Calculated properties

crystal; space group; method; result
LaOSe; I4/mmm; HSE06 hybrid DFT; "volume of the unit cell 267.0 Å³; number of formula units Z 4"
RbSb4O6Cl; P6/mmm; r2SCAN+rVV10; unit-cell volume (Z = 1) 262.8 Å³
Ca4MgS5; #71; MS-PBEl; "unit cell volume 455.9 Å³; number of formula units Z 2"
WNbMoAl; P4mm; GGA-PBEsol; "volume of the unit cell (4 atoms) 63.58 Å³; volume per atom 15.89 Å³"
Ga5InN6; #25; GFN1-xTB (tight binding); volume of the unit cell (Z = 1) 162.1 Å³
half-Heusler YPdSb; -; TM; "unit cell volume (12 atoms) 277.9 Å³; volume per atom 23.16 Å³"
ScSb2O4Cl; #123; GGA-PBEsol; "unit cell volume 114.4 Å³; number of formula units Z 1; volume per atom 14.30 Å³"
In3N2P; #36; GGA-PBEsol; "volume of the unit cell 437.3 Å³; number of atoms in the cell 24"